Simulation summary

Formula, Symmetry, Case, Functional, Remark, γ_surf [J/m^2]
CaPdMnGe2, I-4m2, "(100) surface, slab thickness = 4.1 Å", r2SCAN+rVV10, doubtful: it includes the strain energy of another functional's geometry, 1.29
Y2Si2O7, Fd-3m, (110) surface, r²SCAN, may be polar, 1.52
V5Ga2C3, R-3m, (01-15) surface, GGA-PBEsol, -, 2.39
double perovskite Sr2NiTeO6, C2/m, "(20-1) surface, ending in half a plane of Ni over SrO2", r2SCAN+U, -, 1.21
NaMnFeO4, Pmmn, (010) surface, r²SCAN, -, 0.56
GaBi2Te, P4/mmm, (210) surface, r2SCAN+rVV10, perhaps lowered by a distortion, 0.31
GePbC, P-3m1, "(11-20) surface, slab thickness = 7.7 Å", r²SCAN, -, 0.89
YAgIn2, I4/mmm, (112) surface, r²SCAN, -, 1.01
A15 V3As, Pm-3n, (310) surface, GGA-PBEsol, -, 2.66
SrPtIn, Pnma, "(010) surface, slab thickness = 4.5 Å", MACE-MPA-0 (machine-learned potential), -, 0.56
Mg6ZnIn2, P-62m, "(10-10) surface, slab thickness = 7.0 Å", r2SCAN+rVV10, -, 0.78
YAlS3, Pnma, (101) surface, r²SCAN, -, 0.70
IrRh2In4, R-3m, "(10-11) surface, slab thickness = 11.5 Å", MACE-MPA-0 (machine-learned potential), -, 1.08
CuAsO3, R-3, "(2-1-19) surface, O-terminated, with Cu2As2O4 beneath", r²SCAN, -, 0.22
ThAl4C4, I4/m, (120) surface, r²SCAN, -, 1.64
ordered AuBr0.5Cl1.5, P-1, (100) surface, r2SCAN+rVV10, -, 0.21
MgLaIrSi2, I-4m2, "(100) surface, slab thickness = 8.2 Å", HSE03, doubtful: it includes the strain energy of another functional's geometry, 1.44
HfCo2Al5, I4/mmm, "(100) surface, slab thickness = 7.9 Å", GGA-PBEsol, -, 2.21
Sr3GeO5, P4/ncc, (101) surface, r²SCAN, -, 0.93
Cs3LuI6, C2, (10-1) surface, r2SCAN+rVV10, -, 0.18
HoNiAl2, Cmcm, "(001) surface, Al-terminated, with HoNi beneath", r²SCAN, -, 1.89
BaHo2PdO5, P4/mbm, "(110) surface, terminated by a half-occupied layer of Ba2O2, with Ho beneath", r²SCAN, -, 1.51
Sc2ReRu, Fm-3m, (100) surface, r²SCAN, -, 1.48
ZrNb2N2, P6_3/mmc, (20-21) surface, r²SCAN, -, 2.29